| formula | space group | method | result |
|---|---|---|---|
| GeNb2O6 | R3, No. 146 | r²SCAN | P_s 14.3 μC/cm²; upper bound on the polarization switching barrier 24.9 meV per atom; upper limit on the depth of the polar energy well 24.9 meV per atom; upper limit on the intrinsic ferroelectric switching field E_sw 32.7 MV/cm; total-energy difference E(nonpolar reference) − E(polar) 24.9 meV per atom |
| TbCuB5O10 | Ibam, No. 72 | r²SCAN | P_s 0.0 μC/cm² |
| Bi2MnCrO6 | P1, No. 1 | r2SCAN+U | P_s 87.1 μC/cm²; upper bound on the polarization switching barrier 59.3 meV per atom |
| ZnGaON | Pca21, No. 29 | r²SCAN | P_s 109 μC/cm²; upper bound on the polarization switching barrier 167 meV per atom; upper limit on the depth of the polar energy well 167 meV per atom; upper limit on the intrinsic ferroelectric switching field E_sw 36.7 MV/cm; total-energy difference E(nonpolar reference) − E(polar) 167 meV per atom |
| Pb4HfTi3O12 | I4mm | r2SCAN, at 0 K, by one route | P_s 95.4 μC/cm² |